First-principles data

Ta4W (R-3m) | PBEsol | cell volume V (hexagonal axes): 257.8 Å³ | number of atoms in the cell: 15
CsK3Cu3Ag (#25) | HSEsol+SOC | unit-cell volume (8 atoms): 282.6 Å³
KYFeCl6 (#149) | PET-OMat-S (machine-learned potential) | conventional cell volume: 271.7 Å³ | number of formula units Z: 1
V2Fe (#70) | HSE06 | volume of the unit cell: 287.5 Å³ | number of formula units Z: 8 | volume per atom: 11.98 Å³
VZnGa2 (#123) | MACE-MPA-0 (machine-learned potential) | volume of the unit cell: 57.85 Å³ | number of formula units Z: 1
CaHfZrN3 (#12) | PBEsol | unit cell volume (24 atoms): 294.2 Å³ | volume per atom: 12.26 Å³
BaLuAgS2Te (#63) | PBEsol | unit cell volume: 641.6 Å³ | number of formula units Z: 4
Rb2HfCl6 (#148) | r²SCAN | cell volume (hexagonal axes, 27 atoms): 793.8 Å³ | volume per atom: 29.40 Å³
ScTa3Mn8 (#8) | r²SCAN | unit cell volume: 353.3 Å³ | number of atoms in the cell: 24
Cs2NaNbOH5 (#107) | r²SCAN | volume of the conventional unit cell: 363.6 Å³ | number of formula units Z: 2
Co3Ni (#221) | PBE | unit cell volume: 43.60 Å³ | number of formula units Z: 1
RbKAgI3 (#11) | r2SCAN+rVV10 | volume of the unit cell: 497.4 Å³ | number of formula units Z: 2
orthorhombic PbHfO3 (#55) | vdW-DF2 | volume of the conventional unit cell: 602.4 Å³ | number of formula units Z: 8 | volume per atom: 15.06 Å³
In5P3Sb2 (#44) | PBEsol | cell volume V: 575.1 Å³ | number of formula units Z: 2
L12 PdAu3 (#221) | MACE-MPA-0 (machine-learned potential) | unit cell volume (Z = 1): 69.37 Å³
BiInTe3 (P21/m) | r2SCAN+rVV10 | unit-cell volume (10 atoms): 390.5 Å³
beta-TeO3 | r2SCANh | unit cell volume (hexagonal axes): 272.9 Å³ | number of formula units Z: 6 | volume per atom: 11.37 Å³
NbCrIr2 (#123) | r²SCAN | unit cell volume (Z = 1): 59.44 Å³
ScInGaN3 (#8) | PBEsol | unit cell volume: 326.3 Å³ | number of atoms in the cell: 24 | volume per atom: 13.59 Å³
UNCl3 (Cmcm) | r2SCAN+rVV10 | unit cell volume: 484.8 Å³ | number of formula units Z: 4 | volume per atom: 24.24 Å³
V3Ta2NbC6 (P-3m1) | PBEsol | volume of the unit cell: 118.8 Å³ | number of formula units Z: 1
La2AuAgAl6 (#99) | PET-OMat-S (machine-learned potential) | unit cell volume: 211.7 Å³ | number of atoms in the cell: 10 | volume per atom: 21.17 Å³
Li3TbBi2 (#164) | r²SCAN | volume of the conventional unit cell (6 atoms): 137.4 Å³ | volume per atom: 22.90 Å³
Ca2PtGe2Si (Fmmm) | r²SCAN | volume of the conventional unit cell: 1037 Å³ | number of atoms in the cell: 48
Sc3N2S (#194) | r²SCAN | unit cell volume: 159.7 Å³ | number of atoms in the cell: 12 | volume per atom: 13.31 Å³
UPt2 (#63) | PBEsol | volume of the unit cell: 223.3 Å³ | number of atoms in the cell: 12
KHV2O6 (#146) | vdW-DF-C09 | unit cell volume (hexagonal axes, 30 atoms): 368.8 Å³ | volume per atom: 12.29 Å³
Be3MgS3Se (#156) | HSE06 | cell volume V (8 atoms): 135.6 Å³
RuCoAl2 (#225) | r²SCAN | volume of the conventional unit cell (16 atoms): 197.2 Å³
Cs4FeSbO6 (#38) | r2SCAN+U | conventional cell volume (24 atoms): 493.4 Å³ | volume per atom: 20.56 Å³
Ag4IrO4 (#87) | r²SCAN | cell volume V (Z = 2): 246.4 Å³
In4AlN3Sb2 (#8) | PBEsol | volume of the conventional unit cell: 414.4 Å³ | number of formula units Z: 2 | volume per atom: 20.72 Å³